1. monoclinic CsRhSn2S6 (space group C2/m): PBE volume of the unit cell 605.0 Å³, number of atoms in the cell 20, volume per atom 30.25 Å³
2. monoclinic Co2PtNiSi4 (space group Pm): vdW-DF-C09 cell volume 100.7 Å³, number of atoms in the cell 8
3. NiIr2Se4 (space group C2/m): PBEsol volume of the conventional unit cell 247.3 Å³, number of formula units Z 2
4. monoclinic AlScIn2N4 (space group P2/m): mBEEF unit cell volume (8 atoms) 90.26 Å³